Simulation summary

a (010)-oriented MgZn₄Se₄Te surface (Cm) (t_film = 8.2 Å) was studied in HSE06, where its surface ionization energy equals 6.29 eV.
Within AM05, a nanosheet of AgAs₂BiSe₆ (cell parameters taken from AgP₂BiSe₆) (remark: doubtful) is found to have an ionization energy of 5.53 eV.
The (010) surface of Cu2ZnSiSeS3 (Cm) (ending in CuS over ZnSiSeS, from the bulk band edges) was studied in HSE06, where its surface ionization energy equals 6.19 eV.
Within HSE06, the (110) surface of LaP2 (Cc) (ending in half a plane of P over 2 P, from the bulk band edges) is found to have a surface ionization energy of 5.05 eV.
Within r²SCAN, a (110)-oriented α-CaAlF₅ surface (top layer F, then F and F, from the bulk band edges) is found to have a surface ionization energy of 12.76 eV.
a (001)-oriented NaLaVO₄ surface (P4/nmm) was studied in r²SCAN, where its surface ionization energy equals 2.82 eV.
a (101̄0)-oriented Tl₄V₂O₇ surface (P3̄m1) (top layer 2 Tl, then O, from the bulk band edges) was studied in HSE06, where its surface ionization energy equals 5.87 eV.
a (101̄4)-oriented MgNiO₃ surface (R3̄) (top layer O, then 2 O, from the bulk band edges) was studied in HSE06, where its surface ionization energy equals 8.52 eV.
a (110)-oriented Zn₄Te₃Se surface (P4̄3m) (top layer Zn₂Te₂, then Zn₂TeSe, from the bulk band edges) was studied in HSE06, where its surface ionization energy equals 5.77 eV.
a (101)-oriented RhTaO₄ surface (I4₁md) (top layer a half layer of Rh, then O, from the bulk band edges) was studied in HSE06, where its surface ionization energy equals 6.65 eV.
The (100) surface of CaTiSiO5 (C2/c) (ending in O over O and CaTiSiO, from the bulk band edges) was studied in r²SCAN, where its surface ionization energy equals 7.37 eV.
A nanosheet of AsSeCl was studied in r²SCAN (remark: doubtful), where its ionization energy equals 5.82 eV.
Within r²SCAN, a nanosheet of YFBr₂ (Immm) (4 layers thick) is found to have a surface ionization energy of 7.79 eV.
a (101̄)-oriented Sn₅Se₄ surface (P2₁/c) (top layer Se, then Sn and Sn, from the bulk band edges) was studied in r2SCAN+rVV10, where its surface ionization energy equals 5.18 eV.
Within HSE06, a (111)-oriented Sr₂FeNbO₆ surface (Fm3̄m) (top layer a half layer of Fe, then SrO₃, from the bulk band edges) is found to have a surface ionization energy of 5.18 eV.
Within BEEF-vdW, a (010)-oriented Be₂ZnSe₃ surface (Cc) (t_film = 16.9 Å) is found to have a surface ionization energy of 6.03 eV.
a (112̄0)-oriented BaRu₂O₆ surface (P3̄1m) (top layer 2 O, then O, from the bulk band edges) was studied in HSE06, where its surface ionization energy equals 6.25 eV.
The (11-20) surface of LuTlS2 (R-3m) (3.9 Å film) was studied in r²SCAN, where its surface ionization energy equals 5.89 eV.
Within r²SCAN, a (112̄0)-oriented BaCa₂MnPHF₄ surface (R3m) is found to have a surface ionization energy of 3.24 eV.
A sheet of Mo2SSeTe2 (Cm) (4 layers) was studied in r²SCAN (remark: doubtful), where its surface ionization energy equals 5.22 eV.
Within HSE06, the (111) surface of Ru2CrGe (Fm-3m) (ending in half a plane of Ge over Ru, from the bulk band edges) is found to have a surface ionization energy of 4.12 eV.
a (001)-oriented VTe surface (P4/nmm) (top layer Te, then 2 V, from the bulk band edges) was studied in r2SCAN+rVV10, where its surface ionization energy equals 4.63 eV.
Within r²SCAN, a (101)-oriented CsCu₅Se₃ surface (Pmma) (top layer Cu, then Se, from the bulk band edges) is found to have a surface ionization energy of 3.72 eV.
The (0001) surface of Ba3V2O8 (R-3m) was studied in r2SCAN+rVV10, where its surface ionization energy equals 4.74 eV.